Simulation summary

Formula  Space group  Method  Remark  Result
MgPuO2(OH)4·2H2O  #2  HSE06 hybrid DFT  -  volume of the unit cell 303.1 Å³; number of atoms in the cell 36
BaLuCuS3  Cmcm  r2SCAN meta-GGA  -  cell volume (Z = 4) 537.6 Å³; volume per atom 22.40 Å³
PbNbO3  Pm-3m  rSCAN  -  unit-cell volume (5 atoms) 66.65 Å³
Co2Fe2Mn  #12  GGA-PBEsol  doubtful  conventional cell volume (10 atoms) 103.0 Å³
BrH5O2  #6  optB86b-vdW  -  unit cell volume 93.60 Å³; number of atoms in the cell 8; volume per atom 11.70 Å³
F8Na3Pa  #139  SevenNet-l3i5 (machine-learned potential)  -  volume of the conventional unit cell 336.4 Å³; number of formula units Z 2
PtRh6V  #123  r2SCAN meta-GGA  -  unit cell volume (8 atoms) 110.3 Å³
MoPt2  #139  HSE06 hybrid DFT  -  volume of the conventional unit cell (6 atoms) 89.88 Å³
Co2Mg3Y  #191  HSE03  -  conventional cell volume 118.0 Å³; number of atoms in the cell 6; volume per atom 19.67 Å³
RbPb2Cl5  P21/c  GGA-PBE  -  conventional cell volume 972.8 Å³; number of formula units Z 4
GeHf3O8  P3  RPBE  -  unit cell volume 333.5 Å³; number of atoms in the cell 12
ZrTiTaN3  P3m1  GGA-PBEsol  -  cell volume (Z = 1) 63.04 Å³
AcBr6SrTl  #163  r2SCAN+rVV10  -  unit cell volume (18 atoms) 720.9 Å³
Cl7Cu2K2Tl  #139  r2SCAN+rVV10  -  cell volume V 564.0 Å³; number of formula units Z 2; volume per atom 23.50 Å³
AsGeSe  #52  PET-MAD-S 1.6+D3(BJ) (machine-learned potential)  -  unit cell volume (24 atoms) 616.0 Å³
AsInO4  #63  MS-PBEl  -  conventional cell volume (24 atoms) 329.0 Å³
Mn4GeC2As  P-6m2  PET-OMat-S (machine-learned potential)  -  unit cell volume (8 atoms) 91.12 Å³; volume per atom 11.39 Å³
Al2GaN3  #44  PET-MAD-S 1.6 (machine-learned potential)  -  cell volume V (Z = 2) 129.0 Å³; volume per atom 10.75 Å³
AlIn2N3  Cmc21  MACE-MPA-0+D3(BJ) (machine-learned potential)  -  cell volume V 328.0 Å³; number of formula units Z 4
mullite-type Al4Bi2O9  -  GGA-PBEsol  -  cell volume (Z = 2) 357.9 Å³
CoMn3Si4  #146  GGA-PBEsol  -  conventional cell volume (hexagonal axes, Z = 3) 263.3 Å³; volume per atom 10.97 Å³
C6MoSb2Ti8  #7  r2SCAN meta-GGA  -  cell volume (34 atoms) 459.0 Å³; volume per atom 13.50 Å³
IrSiTe  #14  r2SCANh  -  unit cell volume (Z = 4) 230.8 Å³; volume per atom 19.23 Å³
S3Ti  #11  r2SCAN meta-GGA  -  cell volume 154.2 Å³; number of atoms in the cell 8; volume per atom 19.27 Å³
GeO3Sn  #63  r2SCAN+D3(BJ)  -  cell volume 252.5 Å³; number of atoms in the cell 20
Br2Hg  #156  DFT-LDA  -  unit cell volume 251.3 Å³; number of formula units Z 3
Rb3Mg3CH3Br8  #40  r2SCAN+rVV10  -  unit-cell volume (Z = 4) 1794 Å³
Al3Cu2  #164  PET-OMat-S (machine-learned potential)  -  unit cell volume 74.38 Å³; number of atoms in the cell 5
Ge16IrO48SbSn6  #1  r2SCANh  -  conventional cell volume 938.2 Å³; number of atoms in the cell 72
Bi2HfSb  #36  AM05  -  cell volume V (Z = 4) 421.4 Å³
Ga3NSb2  P3m1  DFT-LDA  -  cell volume 134.1 Å³; number of atoms in the cell 6
CdCl2  #136  r2SCAN meta-GGA  -  volume of the conventional unit cell (6 atoms) 152.8 Å³